Calculated properties

[r2SCAN shifted to the HSE06 gap] Na₃Ag₃CdCl₈ [R-3m]: zero-frequency electronic refractive index = 1.77, optical permittivity ε_opt = 3.14, refractive index n (λ = 589 nm) = 1.80, optical birefringence (λ → ∞) = 0.007, birefringence at 589 nm = 0.007, Abbe number V_d = 39
[r2SCAN+U shifted to the HSE06 gap] AgNiF₃ [R-3c]: zero-frequency electronic refractive index = 1.66, optical permittivity ε_opt = 2.77, refractive index n (λ = 589 nm) = 1.68, optical birefringence (λ → ∞) = 0.000, birefringence at 589 nm = 0.000, Abbe number V_d = 51
[r2SCAN shifted to the HSE06 gap] Hf₂Pt₂AlBi [I-42d]: zero-frequency electronic refractive index = 4.05, optical permittivity ε_opt = 16.4, refractive index n (λ = 589 nm) = 5.37, optical birefringence (λ → ∞) = 0.019, birefringence at 589 nm = 0.227, optical absorption edge at 1 μm⁻¹ (direct transitions only) = 1.62 eV
[r2SCAN+rVV10 shifted to the HSE06 gap] Rb₂Ba₃Br₈ [C2/m]: zero-frequency electronic refractive index = 1.62, optical permittivity ε_opt = 2.63, refractive index n (λ = 589 nm) = 1.65, optical birefringence (λ → ∞) = 0.016, birefringence at 589 nm = 0.017, Abbe number V_d = 35